Computed values

- HfAuAl [P63/mmc], on the lattice of NbAuAl: HSE12 (remark: without LO-TO splitting) highest Γ-point phonon frequency 350 1/cm
- AgAu₂Al [Cm]: DFT (PBEsol) (remark: doubtful: it relaxed to a cell whose proportions differ from the given one's by over 8%; without LO-TO splitting) highest Γ-point phonon frequency 217 1/cm